Simulation summary

- O₇Sc₂Zr₂ [Cm]: r2SCAN mass per unit volume 4.97 g cm⁻³, energy above the lowest-energy combination of other phases 50 meV/atom, E_coh 7.32 eV/atom
- Ba2YNbO6 [Fm-3m]: r2SCAN me* 0.76 m0
- Ba₄Pb₃ [I4̄3d]: r²SCAN+rVV10 formation energy -0.6 eV/atom
- GaInNSb [R3m]: PBEsol wavenumber of the lowest-lying optical phonon at the Brillouin zone centre (negative if imaginary) 57.36 1/cm